Q: What does DFT (r2SCAN) give for cubic BaMgGe [P213]?
A: The field gradient Vzz (Ba) is 5.48 ×10²¹ V/m², the field gradient's asymmetry (Ba) is 0.00, the quadrupole coupling size (Ba) is 31.3 MHz, the highest NQR line (Ba) is 15.6 MHz, the field gradient Vzz (Mg) is 3.31 ×10²¹ V/m² and the field gradient's asymmetry (Mg) is 0.00.

Task: estimate the DFT (r2SCAN) result for rhombohedral Ag7RhF12 [R-3].
Answer: field gradient Vzz (Rh) -3.86 ×10²¹ V/m² and field gradient's asymmetry (Rh) 0.00

Q: What does DFT (r2SCAN) give for Ce2Hf2O5Se2 [I4/mmm]?
A: The field gradient Vzz (Hf) is 11.9 ×10²¹ V/m², the field gradient's asymmetry (Hf) is 0.03, the quadrupole coupling size (Hf) is 966 MHz, the highest NQR line (Hf) is 207 MHz, the field gradient Vzz (Se) is 2.65 ×10²¹ V/m² and the field gradient's asymmetry (Se) is 0.15.

Q: What does r2SCAN+rVV10 give for Mn2TeSe3 [P-3m1]?
A: The field gradient Vzz (Te) is 8.00 ×10²¹ V/m², the field gradient's asymmetry (Te) is 0.00, the field gradient Vzz (Se) is -2.46 ×10²¹ V/m² and the field gradient's asymmetry (Se) is 0.38.

Task: estimate the DFT (r2SCAN) result for rhombohedral BaPd2Zn [R-3m].
Answer: field gradient Vzz (Ba) -14.6 ×10²¹ V/m², field gradient's asymmetry (Ba) 0.00, quadrupole coupling size (Ba) 83.1 MHz, highest NQR line (Ba) 41.5 MHz, field gradient Vzz (Pd) 9.69 ×10²¹ V/m² and field gradient's asymmetry (Pd) 0.00

Q: What does DFT (r2SCAN) give for tetragonal YScPtAu [P4mm]?
A: The field gradient Vzz (Y) is -2.70 ×10²¹ V/m², the field gradient's asymmetry (Y) is 0.00, the field gradient Vzz (Sc) is 0.94 ×10²¹ V/m², the field gradient's asymmetry (Sc) is 0.00, the quadrupole coupling size (Sc) is 5.00 MHz and the highest NQR line (Sc) is 1.07 MHz.

Q: What does DFT (r2SCAN) give for orthorhombic MnNiAu [Cmcm]?
A: The field gradient Vzz (Mn) is -0.84 ×10²¹ V/m², the quadrupole coupling size (Mn) is 6.70 MHz, the highest NQR line (Mn) is 1.89 MHz, the field gradient Vzz (Ni) is -1.43 ×10²¹ V/m² and the field gradient's asymmetry (Ni) is 0.07.

Q: What does DFT (r2SCAN) give for MgPd2Zn3 [C2/m]?
A: The field gradient Vzz (Mg) is 0.60 ×10²¹ V/m², the field gradient's asymmetry (Mg) is 0.14, the quadrupole coupling size (Mg) is 2.86 MHz and the highest NQR line (Mg) is 0.856 MHz.

Task: estimate the r2SCAN+rVV10 result for monoclinic Cs5RbH6 [C2/m].
Answer: field gradient Vzz (Rb) -0.24 ×10²¹ V/m², field gradient's asymmetry (Rb) 0.48, quadrupole coupling size (Rb) 0.767 MHz and highest NQR line (Rb) 0.398 MHz

Task: estimate the DFT (r2SCAN) result for tetragonal Zr2Pd9In [P4/mmm].
Answer: field gradient Vzz (In) 0.78 ×10²¹ V/m², field gradient's asymmetry (In) 0.00, quadrupole coupling size (In) 14.6 MHz and highest NQR line (In) 2.44 MHz

Task: estimate the DFT (r2SCAN) result for hexagonal chromium diboride [P63/mmc].
Answer: field gradient Vzz (Cr) -4.07 ×10²¹ V/m², field gradient's asymmetry (Cr) 0.00, quadrupole coupling size (Cr) 14.8 MHz and highest NQR line (Cr) 7.38 MHz

Task: estimate the r2SCAN+U result for monoclinic KFe(SO4)2·H2O [P21/m].
Answer: field gradient Vzz (K) -1.05 ×10²¹ V/m², field gradient's asymmetry (K) 0.11, quadrupole coupling size (K) 1.53 MHz, highest NQR line (K) 0.769 MHz, field gradient Vzz (Fe) 1.37 ×10²¹ V/m² and field gradient's asymmetry (Fe) 0.30

Q: What does r2SCAN+rVV10 give for Cs2Bi2ZnS5 [Pnma]?
A: The field gradient Vzz (Zn) is -2.21 ×10²¹ V/m², the field gradient's asymmetry (Zn) is 0.79, the quadrupole coupling size (Zn) is 6.51 MHz and the highest NQR line (Zn) is 1.78 MHz.

Task: estimate the r2SCAN+rVV10 result for CdGeBi2 [I-42d].
Answer: field gradient Vzz (Bi) -54.8 ×10²¹ V/m², field gradient's asymmetry (Bi) 0.66, quadrupole coupling size (Bi) 559 MHz and highest NQR line (Bi) 89.8 MHz

Q: What does r2SCAN+rVV10 give for tetragonal La5AlSe4 [I4/m]?
A: The field gradient Vzz (Al) is 0.97 ×10²¹ V/m², the field gradient's asymmetry (Al) is 0.00, the quadrupole coupling size (Al) is 3.45 MHz, the highest NQR line (Al) is 1.04 MHz, the field gradient Vzz (Se) is 1.64 ×10²¹ V/m² and the field gradient's asymmetry (Se) is 0.53.

Task: estimate the DFT (r2SCAN) result for tetragonal YCo2GeB [I4mm].
Answer: field gradient Vzz (Y) -3.77 ×10²¹ V/m², field gradient's asymmetry (Y) 0.00, field gradient Vzz (Co) 1.63 ×10²¹ V/m², field gradient's asymmetry (Co) 0.17, quadrupole coupling size (Co) 16.6 MHz and highest NQR line (Co) 3.54 MHz